DFT results

Calculations on Al2 H2 O6 Si1 in Pnma with r²SCAN+rVV10 yield a calculated Eg (direct) of 6.34 eV.

With r²SCAN+rVV10, we obtain for Ag1 Ba1 Sc1 Te3 in Cmcm a ΔEf of -1.35 eV per atom.

With r²SCAN+rVV10 shifted to the HSE06 gap, we obtain for Li2ScGaBr6 in R3 a n(0) of 2.03, an ε∞ of 4.14, a real part of the complex refractive index at 589 nm of 2.13, a birefringence in the long-wavelength limit of 0.002, a birefringence at 589 nm of 0.005 and an Abbe value of 12.

Calculations on Au1 Bi1 K1 Rb1 in Ama2 with mBEEF (remark: doubtful) yield a directionally averaged hole effective mass (harmonic mean) of 1.091 m_e.

With r²SCAN with HSE06 band edges, we obtain for Fe substituting for Si (Fe_Si) in β-silicon nitride (growth conditions giving the lowest defect formation energy) a defect formation energy at the valence band maximum (q = -4) of 20.85 eV.

Calculations on Ce2 K3 S6 Ti1 in C2/m with hybrid DFT (HSE06) yield a calculated E_gap of 2.25 eV.

Calculations on NiCu4 in R-3m with DFT (r2SCAN) yield a D(EF) of 0.40 per eV per atom.

With hybrid DFT (HSE06), we obtain for Al3 As2 B1 P2 in Fmm2 a volume of 19.1 Å³/atom.

Calculations on Mg5NiRh4 in P4/mmm with DFT (r2SCAN) yield a hydrostatic bulk modulus of 120 GPa.

Calculations on Cu3 Rh1 in P-6m2 with MACE-MPA-0 (machine-learned potential) (remark: without LO-TO splitting) yield a maximum zone-center phonon frequency (no LO-TO splitting) of 233 cm^-1.

With r²SCAN+rVV10 with HSE06 band edges, we obtain for a MgBr₂/HfS₂ van der Waals heterostructure a conduction band offset Ec(top layer) − Ec(bottom layer) of 2.74 eV.

Calculations on Ge1 Ti7 in Pnma with DFT (r2SCAN) (remark: the magnetic order is undecided) yield a maximum local magnetic moment of 0.31 Bohr magnetons, a net magnetization of 0.06 T, a magnitude of the spin polarization at the Fermi level of 5 % and a min(E_non-FM) − EFM of 0.0 meV per magnetic atom.

Calculations on P63/mmc Mg(0001) on Im-3m Fe(111) with r²SCAN+rVV10 yield a work of separation (WoS) of 2.55 J m-2, a d_min (film–substrate) of 2.58 angstrom and a work function of the film minus that of the substrate of 0.01 eV.

Calculations on Ba1 Mg1 Pd1 Sn2 in P4/nmm with DFT (r2SCAN) yield a volume-specific absorption cross-section σ_abs/V of a small sphere in H₂O (400–700 nm) of 21 μm²/μm³ and a volume-specific absorption cross-section σ_abs/V of a small sphere in H₂O (700–1350 nm) of 9.2 μm²/μm³.

Calculations on the (10-11) surface of Ba1 Pd1 Te1 in P6₃/mmc (terminated by a half-occupied layer of Ba over Pd) with r²SCAN+rVV10 yield a γ_surf of 0.80 J m-2.

With DFT (r2SCAN), we obtain for Fe7Ni2 in P-3m1 (+1.2% biaxial strain in the (0001) plane) a net spin moment of 2.38 μ_B/atom.